Computed values

With r²SCAN, we obtain for Co4Fe3 (I4/mmm, No. 139) a total spin moment of 16.01 μB per formula unit.

Calculations on CrCoCu2O4 (C2/m, No. 12) with r²SCAN yield a magnetic moment of 0.00 μB/formula unit.